WC-type molybdenum mononitride by LDA => cell volume (Z = 1) 19.47 Å³